DFT results

crystal, space group, method, remark, result
NiAs-type CoSb, P63/mmc, PBE, -, total spin moment 0.00 μB/formula unit
Bi1 O6 Pb2 Ru1, P2₁/c, HSE06, not the ground state, magnetic moment per formula unit 3.0 μB
Co1 O24 P6 V5, P1, r2SCAN+U, -, net magnetic moment 0.00 μB/formula unit
Ac3 Cs1 S2 Sb2, R3̄m, r2SCAN+rVV10, -, net moment per formula unit 0.00 μB